Calculated properties

With PET-MAD corrected by r²SCAN, by classical dynamics, we obtain for niobium phosphide (NbP) (space group I4₁md, #109) (temperature: 1600) a mean linear thermal expansion coefficient from 300 to 1600 K by molecular dynamics with a DFT-corrected potential of 7.6 ppm/K.